{"compound": "Tb3Cu3Sb4", "space_group": "I-43d", "method": "DFT (r2SCAN)", "highest polar longitudinal frequency [cm-1]": 201}
{"compound": "LiNbO2", "space_group": "R3m", "method": "DFT (r2SCAN)", "highest polar longitudinal frequency [cm-1]": 729}
{"compound": "BiAlO3", "space_group": "Pmc21", "method": "DFT (r2SCAN)", "highest polar longitudinal frequency [cm-1]": 790}
{"compound": "orthorhombic Sc2Mo3O12", "method": "DFT (r2SCAN)", "highest polar longitudinal frequency [cm-1]": 1008}
{"compound": "FeI2", "space_group": "C2/m", "method": "r²SCAN+U+rVV10 and HSE06", "highest polar longitudinal frequency [cm-1]": 204}
{"compound": "ordered Mg0.5Zn0.5Te", "space_group": "P-4m2", "method": "r²SCAN and r²SCAN+rVV10", "highest polar longitudinal frequency [cm-1]": 306}
{"compound": "Be3Mn4Ge3O12Se", "space_group": "P-43n", "method": "r²SCAN+U and HSE06", "highest polar longitudinal frequency [cm-1]": 873}
{"compound": "alpha-PbO2-type MgF2", "method": "DFT (r2SCAN)", "highest polar longitudinal frequency [cm-1]": 625}
{"compound": "HgSnS", "space_group": "P3m1", "method": "r²SCAN and r²SCAN+rVV10", "highest polar longitudinal frequency [cm-1]": 325}
{"compound": "ordered ZnGe0.5Si0.5N2", "space_group": "I-42m", "method": "DFT (r2SCAN)", "highest polar longitudinal frequency [cm-1]": 882}
{"compound": "FeV3O8", "space_group": "Cm", "method": "r²SCAN+U and HSE06", "highest polar longitudinal frequency [cm-1]": 1004}
{"compound": "La4Cu6MgS10", "space_group": "P-1", "method": "DFT (r2SCAN)", "highest polar longitudinal frequency [cm-1]": 341}
{"compound": "AlSnO(BO3)", "space_group": "Pnma", "method": "DFT (r2SCAN)", "highest polar longitudinal frequency [cm-1]": 1355}
{"compound": "half-Heusler HfIrSb", "method": "DFT (r2SCAN)", "highest polar longitudinal frequency [cm-1]": 204}
{"compound": "Na3InCl6", "space_group": "P-31c", "method": "r²SCAN and r²SCAN+rVV10", "highest polar longitudinal frequency [cm-1]": 294}
{"compound": "zinc-blende BAs", "method": "DFT (r2SCAN)", "highest polar longitudinal frequency [cm-1]": 700, "expt.": "zone-centre LO phonon = 714 cm⁻¹ (zinc blende, Raman scattering)"}